Simulation summary

With r²SCAN, we obtain for AlIrCo$_4$ [F$\bar{4}$3m] a reflectance (589 nm) of 58.43 %, an index of refraction n for 589 nm light of 3.252, an optical extinction coefficient at a wavelength of 589 nm of 3.635, an index of refraction n for 193 nm light of 1.539 and an optical extinction coefficient at a wavelength of 193 nm of 1.430.